When Hg2B2O5 (P-1, #2) is calculated with PBEsol (remark: doubtful: it relaxed to a cell whose proportions differ from the given one's by over 8%), the conventional cell volume (Z = 2) is 256.9 Å³.